* AgIrS2 (P-3m1), fixed NaIrS2 cell: r2SCAN+D3(BJ)-ATM (remark: without LO-TO splitting) top optical phonon 331 cm⁻¹
* SrCoIrO6 (P312): r2SCAN+U (remark: without LO-TO splitting) top optical phonon 738 cm⁻¹
* Ba2MnTe3 (Pnma): r2SCAN+rVV10 (remark: without LO-TO splitting) top optical phonon 200 cm⁻¹
* Al4FeGe2La (R-3m): DFT (r2SCAN) (remark: without LO-TO splitting) top optical phonon 336 cm⁻¹
* BaCrF7Mg (P21/c): r2SCAN+U (remark: without LO-TO splitting) top optical phonon 621 cm⁻¹
* SrIn2O4 (Fd-3m): DFT (r2SCAN) (remark: without LO-TO splitting) top optical phonon 599 cm⁻¹
* GaIrS2Sn (Cm): DFT (r2SCAN) (remark: without LO-TO splitting) top optical phonon 344 cm⁻¹
* CdGa2Zr (P4/mmm), at a pressure of 1.5 GPa: PET-MAD-S 1.6 (machine-learned potential) (remark: without LO-TO splitting) top optical phonon 214 cm⁻¹